DFT results

When Pt3Ni2Cu in P4/mmm is calculated with r2SCAN, the total magnetic moment per formula unit is 2.86 Bohr magnetons.
We ran r2SCAN on Sr₂H₂Te in P3̄m1, #164 and found that its total magnetic moment per formula unit is 0.00 Bohr magnetons.
When ThFeSi in I4₁md, #109 is calculated with PBE, the total magnetic moment per formula unit is 0.00 Bohr magnetons.
When Li₂SrIr₃ in P6/mmm, #191 is calculated with r2SCAN, the total magnetic moment per formula unit is 0.00 Bohr magnetons.
We ran r2SCAN on Pt₂Hf₈N₇ in R3m, #160 and found that its total magnetic moment per formula unit is 0.00 Bohr magnetons.
When LiH₄BO₄ (lithium metaborate dihydrate) in I4̄, #82 is calculated with r2SCAN+rVV10, the total magnetic moment per formula unit is 0.00 Bohr magnetons.
We ran revPBE on FeIr₃ in Pm3̄m, #221 (remark: not the ground state) and found that its total magnetic moment per formula unit is 3.27 Bohr magnetons.
We ran r2SCAN on La₂MnAlO₆ in P4/mmm, #123 (remark: doubtful; other calculations of this phase find no net moment) and found that its total magnetic moment per formula unit is 4.0 Bohr magnetons.